AgFSrTe (#129) was studied in HSE06, where its unit cell volume equals 183.3 Å³ and its number of atoms in the cell equals 8.
Within PET-OMAD-S (machine-learned potential), Ge6Si5Sn (#115) is found to have a unit cell volume of 267.6 Å³ and a number of formula units Z of 1.
the scandium aluminum nitride Sc5AlN6 (#12) was studied in PBE, where its unit cell volume (24 atoms) equals 265.8 Å³.
the titanium vanadium germanide TiVGe (#139) was studied in PBEsol, where its unit cell volume (12 atoms) equals 176.5 Å³ and its volume per atom equals 14.71 Å³.